O6 Os1 Pb2 Zn1 in C2/m | r²SCAN | magnetic moment 2.0 μB/formula unit
FeIn2 in Fddd | PBEsol (remark: not the ground state) | magnetic moment 1.83 μB/formula unit
Cl3 H1 Si1 in P6₃ | r2SCAN+rVV10 | magnetic moment 0.00 μB/formula unit
SrNiGe2O6 in C2/c | PBE+U | magnetic moment 0.00 μB/formula unit